* monoclinic C₅H₇AgO₂ in P2₁/c: HSE06 computed monolayer band gap 3.94 eV